Simulation summary

Q: What does r2SCAN+rVV10 give for Ga3Al2O6(AsO4) [R-3]?
A: The unit-cell volume (hexagonal axes, Z = 6) is 954.2 Å³.

Q: What does PBEsol give for L12 FePt3 [Pm-3m] (remark: not the ground state)?
A: The unit-cell volume is 57.35 Å³, the number of formula units Z is 1 and the volume per atom is 14.34 Å³.

Q: What does r²SCAN give for BaLaF6 [P-1]?
A: The unit-cell volume (32 atoms) is 510.4 Å³.

Task: estimate the r²SCAN result for CsPt5Ga8 [P-3m1].
Answer: unit-cell volume (14 atoms) 280.6 Å³